Simulation summary

At the HSE level, interstitial F in amorphous La2Si2O7 (remark: this method missed its lab check; a learned potential made the glass; only 3 of 6 sites gave a value) shows a standard deviation over sites of the vertical charge transition level above the VBM, charge 0 to -1 of 0.19 eV.
According to HSE, Ge replacing Al in amorphous Hf12.5Al25O62.5 (remark: this method missed its lab check; a learned potential made the glass) has a standard deviation over sites of the vertical charge transition level above the VBM, charge 0 to +1 of 0.45 eV, a standard deviation over sites of the vertical charge transition level above the VBM, charge 0 to -1 of 0.39 eV and a standard deviation over sites of the vertical charge transition level above the VBM, charge -1 to 0 of 0.36 eV.
According to HSE, the Ag interstitial in amorphous Mg14.29Al28.57O57.14 (remark: this method missed its lab check; a learned potential made the glass; often inside a band) has a standard deviation over sites of the vertical charge transition level above the VBM, charge 0 to -1 of 0.37 eV.
At the HSE level, interstitial N in amorphous Y2O3 (remark: this method missed its lab check; a learned potential made the glass) shows a standard deviation over sites of the vertical charge transition level above the VBM, charge +1 to 0 of 0.44 eV, a standard deviation over sites of the vertical charge transition level above the VBM, charge 0 to +1 of 0.23 eV, a standard deviation over sites of the vertical charge transition level above the VBM, charge 0 to -1 of 0.38 eV, a standard deviation over sites of the vertical charge transition level above the VBM, charge -1 to 0 of 0.28 eV, a standard deviation over sites of the vertical charge transition level above the VBM, charge -2 to -1 of 0.22 eV and a standard deviation over sites of the vertical charge transition level above the VBM, charge -2 to -3 of 0.32 eV.
According to HSE, a vacant O site in amorphous Nb28.57O71.43 (remark: this method missed its lab check; a learned potential made the glass; only 2 of 6 sites gave a value) has a standard deviation over sites of the vertical charge transition level above the VBM, charge 0 to +1 of 0.22 eV.